Simulation summary

IrMoZrHf (space group P4mm) / r2SCAN / lowest optical phonon at the zone centre (negative if imaginary) 98.99 cm⁻¹
AlGa₄P₄As (space group I4̄m2) / PET-OMAD-S (machine-learned potential) / lowest optical phonon at the zone centre (negative if imaginary) 67.12 cm⁻¹